Crystal & Symmetry & Theory & Unit cell volume [Å³] & Number of atoms in the cell & Volume per atom [Å³] \\
\hline
Zr2AuP & Amm2 & r²SCAN & 151.1 & 8 & 18.88 \\